First-principles data

Calculations on orthorhombic W3MoSe8 (Pmm2) with MACE-MPA-0+D3(BJ) (machine-learned potential) yield a unit cell volume of 248.0 Å³ and a number of formula units Z of 1.

With PET-MAD-S 1.6 (machine-learned potential), we obtain for CuInS2 (P3m1) a unit cell volume of 84.92 Å³ and a number of atoms in the cell of 4.

Calculations on Sn6TeS8 (Cm) with r2SCAN+rVV10 yield a unit cell volume of 726.9 Å³ and a number of formula units Z of 2.

With DFT-r2SCAN, we obtain for GaAlO3 (R32) a unit cell volume (hexagonal axes, Z = 6) of 272.1 Å³.

Calculations on tetragonal Sc2V3Si4 (P41212) with DFT-r2SCAN yield a unit cell volume (36 atoms) of 533.5 Å³ and a volume per atom of 14.82 Å³.

With DFT (LDA), we obtain for cubic Sn3PbS4 (Pm-3m) a unit cell volume (Z = 1) of 187.0 Å³.

With mBEEF, we obtain for Ga2Se2Te (I41md) a unit cell volume of 602.0 Å³, a number of formula units Z of 4 and a volume per atom of 30.10 Å³.

With DFT-r2SCAN, we obtain for monoclinic CoPb (C2/m) a unit cell volume of 285.6 Å³, a number of atoms in the cell of 16 and a volume per atom of 17.85 Å³.

Calculations on orthorhombic Si2CGe (Fmm2) with DFT-r2SCAN yield a unit cell volume (Z = 4) of 261.7 Å³ and a volume per atom of 16.35 Å³.

With PET-MAD-S 1.6 (machine-learned potential), we obtain for tetragonal AgIn2BiS2 (I-4m2) a unit cell volume (12 atoms) of 345.1 Å³ and a volume per atom of 28.75 Å³.

Calculations on fergusonite lanthanum niobate with DFT-r2SCAN yield a unit cell volume of 335.7 Å³ and a number of atoms in the cell of 24.

With DFT-r2SCAN, we obtain for tetragonal aluminum fluoride (P41212) a unit cell volume of 198.9 Å³ and a number of atoms in the cell of 16.

With DFT-r2SCAN, we obtain for monoclinic LaLuSbBi (Cm) a unit cell volume (Z = 2) of 259.1 Å³.

With PET-OMat-S (machine-learned potential), we obtain for orthorhombic Ni3AsS (Pmc21) a unit cell volume (Z = 2) of 140.2 Å³ and a volume per atom of 14.02 Å³.

Calculations on L12 Pt3In (Pm-3m) with SCAN+rVV10 yield a unit cell volume of 62.41 Å³ and a number of formula units Z of 1.

With DFT-r2SCAN, we obtain for tetragonal Hg2TeS (P-4m2) a unit cell volume of 122.3 Å³ and a number of formula units Z of 1.

With DFT-r2SCAN, we obtain for orthorhombic FeCo2B (Pnma) a unit cell volume of 152.2 Å³, a number of formula units Z of 4 and a volume per atom of 9.512 Å³.

Calculations on Rb2BaPu3O12 (R-3m) with DFT-r2SCAN yield a unit cell volume (hexagonal axes) of 956.9 Å³, a number of formula units Z of 3 and a volume per atom of 17.72 Å³.

Calculations on HgZn (P4/mmm) with DFT-PBE yield a unit cell volume (2 atoms) of 40.85 Å³.

With DFT-r2SCAN, we obtain for monoclinic ordered Cs2CaTe1.5S0.5 (Cm) a unit cell volume of 948.6 Å³, a number of atoms in the cell of 20 and a volume per atom of 47.43 Å³.

Calculations on NaVSi2O6 (C2/c) with rVV10 yield a unit cell volume of 437.6 Å³, a number of atoms in the cell of 40 and a volume per atom of 10.94 Å³.

With rigid-ion Morse (force field), we obtain for rhombohedral calcium stannate (R3m) a unit cell volume (hexagonal axes, Z = 3) of 194.6 Å³.

Calculations on tetragonal Ca2MgIn5 (I4/mmm) with DFT-r2SCAN yield a unit cell volume (Z = 2) of 405.0 Å³ and a volume per atom of 25.31 Å³.

With DFT-PBEsol, we obtain for Y2Si2O7 (P43212) a unit cell volume of 531.5 Å³ and a number of formula units Z of 4.

With DFT-r2SCAN, we obtain for rhombohedral ReRu3Si4 (R3) a unit cell volume (hexagonal axes) of 315.8 Å³, a number of formula units Z of 3 and a volume per atom of 13.16 Å³.

Calculations on cristobalite-type boron arsenate (I-4) with PET-OMat-S (machine-learned potential) yield a unit cell volume of 144.4 Å³ and a number of atoms in the cell of 12.

With PET-MAD-S 1.6 (machine-learned potential), we obtain for hexagonal BaSrAu10 (P6/mmm) a unit cell volume of 263.1 Å³ and a number of formula units Z of 1.

Calculations on orthorhombic scandium molybdate (Pbcn) with DFT-r2SCAN yield a unit cell volume of 1236 Å³ and a number of formula units Z of 4.

With r2SCAN+U, we obtain for orthorhombic NiHf2O6 (P212121) a unit cell volume (Z = 4) of 381.6 Å³ and a volume per atom of 10.60 Å³.

Calculations on LiAgCl2 (Fd-3m) with r2SCAN+rVV10 yield a unit cell volume of 1205 Å³, a number of formula units Z of 16 and a volume per atom of 18.83 Å³.

Calculations on rhombohedral GaB6 (R-3m) with DFT-r2SCAN yield a unit cell volume (hexagonal axes, 42 atoms) of 406.6 Å³.

With DFT-r2SCAN, we obtain for Rb3PO4·7H2O (P21) a unit cell volume (Z = 2) of 622.3 Å³ and a volume per atom of 10.73 Å³.